Calculated properties

GaAl3Pt4Ge4 (#215)
functional: AM05
formation energy referenced to the F-43m phases of PtGaGe and PtAlGe: -0.547 meV/atom